Simulation summary

At the PET-MAD level, Hf4Pd in I4/mmm (temperature: 1200) shows a maximum minus minimum axial CTE (300–1200 K, uMLIP MD) of 3.1 ppm/K.